Computed values

Formula & Space group & Method & Remark & Result \\
\hline
Pb$_{5}$CdS$_{5}$Se & P3m1, #156 & HSE06 & - & unit cell volume (12 atoms) 310.9 Å³; volume per atom 25.91 Å³ \\
NaAlSe$_{2}$ & P$\bar{3}$m1, #164 & PBEsol+D3(BJ) & - & unit cell volume (Z = 1) 80.70 Å³ \\
Ba$_{2}$Ir$_{2}$AgRhB$_{4}$ & C222, #21 & r2SCAN+rVV10 & - & unit cell volume (Z = 2) 351.8 Å³ \\
In$_{5}$S$_{5}$Br & Pmn2$_{1}$, #31 & r2SCAN+rVV10 & - & unit cell volume 532.8 Å³; number of atoms in the cell 22 \\
half-Heusler ErAuPb & - & r²SCAN & - & unit cell volume (12 atoms) 306.1 Å³; volume per atom 25.51 Å³ \\
marcasite-type ruthenium diarsenide & - & rSCAN & - & unit cell volume (Z = 2) 101.2 Å³; volume per atom 16.86 Å³ \\
In$_{2}$GaAlS$_{6}$ & R3, #146 & PBE & - & unit cell volume (hexagonal axes) 610.8 Å³; number of formula units Z 3 \\
Y$_{2}$Ag$_{2}$S$_{2}$TeSe & P1, #1 & MACE-MPA-0+D3(BJ) (machine-learned potential) & - & unit cell volume 187.8 Å³; number of atoms in the cell 8 \\
HfTa$_{2}$Fe$_{3}$ & P4/mmm, #123 & HSE06 & doubtful & unit cell volume (Z = 1) 95.03 Å³ \\
HfTaSi$_{2}$ & Pmmm, #47 & LAK & - & unit cell volume 67.29 Å³; number of atoms in the cell 4 \\
Ti$_{5}$Au & Cmmm, #65 & r2SCAN+SOC & - & unit cell volume 202.9 Å³; number of atoms in the cell 12; volume per atom 16.91 Å³ \\
KNaTe & P$\bar{6}$2m, #189 & r2SCAN+D4 & - & unit cell volume (9 atoms) 303.1 Å³ \\
ordered Ta$_{0.5}$Nb$_{0.5}$N & P$\bar{6}$m2, #187 & PBEsol & - & unit cell volume 42.51 Å³; number of atoms in the cell 4 \\
zinc tungsten oxide & C2/m, #12 & r²SCAN & - & unit cell volume 649.4 Å³; number of atoms in the cell 48 \\
VRh$_{2}$Pt & Ama2, #40 & HSE06 & - & unit cell volume (Z = 4) 217.2 Å³ \\
BiAlO$_{3}$ & R3m, #160 & LDA & - & unit cell volume (hexagonal axes, 15 atoms) 159.7 Å³ \\
HfFeSi & Pnma & PBEsol & - & unit cell volume (12 atoms) 169.6 Å³; volume per atom 14.13 Å³ \\
NaZr3N3H & Pm-3m & r²SCAN & - & unit cell volume (Z = 1) 95.20 Å³; volume per atom 11.90 Å³ \\
DyAlGe & Cmcm, #63 & r²SCAN & - & unit cell volume (Z = 4) 241.1 Å³; volume per atom 20.09 Å³ \\
fluorine peroxide & C2, #5 & PBE0 & - & unit cell volume 161.8 Å³; number of formula units Z 2 \\
TcB3O8 & P21 & r2SCAN+rVV10 & - & unit cell volume (48 atoms) 600.0 Å³ \\
Ca$_{3}$TeSe$_{2}$ & Cmcm, #63 & r²SCAN & - & unit cell volume 712.6 Å³; number of atoms in the cell 24 \\
ZnTe & Pmmn & PBEsol & - & unit cell volume 363.1 Å³; number of formula units Z 6 \\
As2O3 & P1 & r2SCAN+D4 & - & unit cell volume (20 atoms) 338.6 Å³; volume per atom 16.93 Å³ \\